We ran r2SCAN on KRhBi6 in R-3 and found that its unit cell volume (hexagonal axes) is 771.8 Å³, its number of formula units Z is 3 and its volume per atom is 32.16 Å³.